| crystal | space group | method | remark | result |
|---|---|---|---|---|
| Al₃B₂In₂P₇ | No. 160 | r²SCAN | - | volume of the unit cell (hexagonal axes, 42 atoms) 815.0 Å³ |
| CdS | No. 186 | PBEsol | - | volume of the unit cell (32 atoms) 794.5 Å³ |
| Se₄Zr₃ | No. 65 | r²SCAN | - | volume of the unit cell (14 atoms) 313.9 Å³ |
| BeHgTe₄Zn₂ | No. 5 | SevenNet-0 (machine-learned potential) | - | volume of the unit cell 936.5 Å³; number of formula units Z 4; volume per atom 29.26 Å³ |
| Ba₂CaMgN₈ | No. 5 | HSE06 | - | volume of the unit cell (Z = 2) 394.6 Å³ |
| NbCoPb | F-43m | LDA | - | volume of the unit cell (12 atoms) 210.5 Å³ |
| AgKO₂Pd | No. 63 | HSE06 | - | volume of the unit cell (Z = 4) 328.0 Å³; volume per atom 16.40 Å³ |
| AgGaTe₂ | No. 115 | PBEsol | - | volume of the unit cell (4 atoms) 119.7 Å³; volume per atom 29.91 Å³ |
| PdPtSi₂Zr₂ | No. 187 | mBEEF | doubtful: it relaxed to a cell whose proportions differ from the given one's by over 8% | volume of the unit cell 102.6 Å³; number of atoms in the cell 6 |
| Cl₆Na₂TbTl | No. 146 | r2SCAN+rVV10 | - | volume of the unit cell (hexagonal axes) 829.8 Å³; number of atoms in the cell 30; volume per atom 27.66 Å³ |
| Ce3O | P4/nmm | r²SCAN | - | volume of the unit cell 174.1 Å³; number of formula units Z 2; volume per atom 21.76 Å³ |
| SSb₂Te₂ | No. 12 | PET-OMat-S+D3(BJ) (machine-learned potential) | - | volume of the unit cell 588.0 Å³; number of atoms in the cell 20 |
| Ge₃Se₂SnTe₂ | No. 6 | r2SCAN+rVV10 | - | volume of the unit cell 215.8 Å³; number of formula units Z 1 |
| C₅Ge₂Sn | No. 160 | SevenNet-l3i5 (machine-learned potential) | - | volume of the unit cell (hexagonal axes, Z = 3) 287.2 Å³ |
| B₂KO₆Ta | No. 31 | r²SCAN | - | volume of the unit cell (20 atoms) 269.8 Å³ |
| KNdS₂ | No. 166 | CHGNet 0.3.0 (machine-learned potential) | - | volume of the unit cell (hexagonal axes) 339.5 Å³; number of formula units Z 3; volume per atom 28.29 Å³ |
| 3R-TaS2 | R3m | vdW-DF3-opt2 | - | volume of the unit cell (hexagonal axes) 172.6 Å³; number of atoms in the cell 9; volume per atom 19.18 Å³ |
| MgIn2S4 | P-42m | r2SCAN+D3(BJ) | - | volume of the unit cell (7 atoms) 173.5 Å³ |
| Ge₂SrTi₂ | No. 139 | r²SCAN | - | volume of the unit cell 219.5 Å³; number of atoms in the cell 10; volume per atom 21.95 Å³ |
| Sr3AgNb3O11 | Cmc21 | r²SCAN | - | volume of the unit cell (Z = 4) 1043 Å³; volume per atom 14.49 Å³ |
| pyrochlore Ge₂In₂O₇ | - | r²SCAN | - | volume of the unit cell 928.2 Å³; number of formula units Z 8 |
| S₂Sn | No. 122 | revTPSS | doubtful: it relaxed to a cell whose proportions differ from the given one's by over 8% | volume of the unit cell 353.0 Å³; number of formula units Z 4 |
| LiNi | No. 221 | WC | - | volume of the unit cell (Z = 1) 20.98 Å³ |
| Zr6PdSb2 | P-62m | PBE | - | volume of the unit cell 198.6 Å³; number of atoms in the cell 9 |